First-principles data

We ran r²SCAN on CaTi5O11 (Pnma) and found that its first-neighbor distance r(Ti–O) is 1.79 Å and its first-neighbor distance r(Ca–O) is 2.36 Å.
When the Ca-Ni-In compound CaNi2In3 (Cmcm) is calculated with r²SCAN, the first-neighbor distance r(Ni–In) is 2.60 Å and the first-neighbor distance r(Ca–Ni) is 3.18 Å.
When the sodium gallium sulfide Na4Ga2S5 (P2_1/c) is calculated with r²SCAN, the first-neighbor distance r(Ga–S) is 2.21 Å and the first-neighbor distance r(Na–S) is 2.72 Å.
We ran r²SCAN+U on the cerium cobalt oxide CeCoO3 (Cmcm) and found that its first-neighbor distance r(Co–O) is 2.00 Å and its first-neighbor distance r(Ce–O) is 2.28 Å.
When CsBaCO3F (P-6m2) is calculated with r²SCAN, the first-neighbor distance r(C–O) is 1.29 Å, the first-neighbor distance r(Ba–F) is 2.57 Å and the first-neighbor distance r(Cs–O) is 3.22 Å.
When the Sc-Ir-Pd-Al compound Sc2IrPdAl4 (Amm2) is calculated with r²SCAN, the first-neighbor distance r(Ir–Al) is 2.51 Å, the first-neighbor distance r(Pd–Al) is 2.52 Å, the first-neighbor distance r(Sc–Ir) is 2.72 Å and the first-neighbor distance r(Sc–Pd) is 2.72 Å.
We ran r²SCAN+rVV10 on the barium calcium arsenide BaCa5As4 (C2/m) and found that its first-neighbor distance r(Ca–As) is 2.83 Å and its first-neighbor distance r(Ba–As) is 3.24 Å.
When the rubidium thallium calcium iodide RbTlCaI4 (I4mm) is calculated with r²SCAN+rVV10, the first-neighbor distance r(Ca–I) is 3.00 Å, the first-neighbor distance r(Tl–I) is 3.32 Å and the first-neighbor distance r(Rb–I) is 3.48 Å.